Computed values

| crystal | symmetry | functional | remark | result |
|---|---|---|---|---|
| InGa2AlSb4 | #12 | DFT (r2SCAN) | - | unit cell volume 399.3 Å³; number of atoms in the cell 16 |
| Cs2Rb2OAt2 | #139 | DFT (r2SCAN) | - | conventional cell volume 634.9 Å³; number of atoms in the cell 14 |
| ZrTa2C3 | P-3m1 | DFT (PBEsol) | - | unit cell volume (6 atoms) 68.93 Å³ |
| defect chalcopyrite CdGa2Se4 | #82 | DFT (PBEsol) | - | unit cell volume 355.1 Å³; number of formula units Z 2; volume per atom 25.36 Å³ |
| Sc3Zr2Sb3 | P63/mcm | DFT (r2SCAN) | - | conventional cell volume 365.6 Å³; number of atoms in the cell 16 |
| Mg2Au2AlGa | #115 | DFT (r2SCAN) | - | unit cell volume 118.8 Å³; number of formula units Z 1 |
| Ir5In | #189 | PET-OMAD-S (machine-learned potential) | - | unit cell volume 89.56 Å³; number of formula units Z 1 |
| Mg3RhPt2In3 | P-62m | DFT (PBEsol) | - | conventional cell volume (Z = 1) 161.2 Å³ |
| Rb2MnO3 | #64 | PBE+U | - | volume of the conventional unit cell 971.5 Å³; number of formula units Z 8 |
| FePdAl2 | P4/mmm | DFT (r2SCAN) | - | unit cell volume 51.96 Å³; number of atoms in the cell 4 |
| Sr2MnZnO2Se2 | Cm | DFT (r2SCAN) | - | unit cell volume 336.0 Å³; number of formula units Z 2 |
| MgZn2WAs4 | I-42m | SOGGA11 | - | unit cell volume (Z = 2) 384.3 Å³ |
| NbIrPb | #216 | PET-OMat-S (machine-learned potential) | - | volume of the conventional unit cell 253.8 Å³; number of atoms in the cell 12 |
| Ge7S5Se2 | #166 | DFT (r2SCAN) | - | volume of the unit cell (hexagonal axes) 851.8 Å³; number of atoms in the cell 42 |
| tetragonal WO3 | #129 | DFT (r2SCAN) | - | volume of the conventional unit cell (8 atoms) 112.1 Å³ |
| UCoSb2 | #12 | DFT (r2SCAN) | - | cell volume V 737.0 Å³; number of formula units Z 8 |
| BeMnF4 | #121 | r²SCAN+U | - | unit cell volume (12 atoms) 124.9 Å³ |
| Cs2AgFeF6 | R-3m | r²SCAN+U | - | volume of the unit cell (hexagonal axes, 60 atoms) 1097 Å³ |
| CsSrFe3O6 | #4 | r²SCAN+U | - | conventional cell volume 403.0 Å³; number of formula units Z 2 |
| Cd5SeTe4 | #119 | CAM-B3LYP | - | cell volume V 681.0 Å³; number of formula units Z 2 |
| TiSi3C4 | #156 | MACE-MPA-0 (machine-learned potential) | - | cell volume 180.1 Å³; number of atoms in the cell 16 |
| Ac2BiO2 | Cmce | DFT (r2SCAN) | - | conventional cell volume 1052 Å³; number of atoms in the cell 40; volume per atom 26.29 Å³ |
| LiBa3Ru2O9 | P63/mmc | MACE-MPA-0 (machine-learned potential) | not the ground state | unit-cell volume (Z = 2) 429.7 Å³ |
| PtN2O2 | #166 | vdW-DF-cx | - | unit cell volume (hexagonal axes, Z = 3) 202.4 Å³ |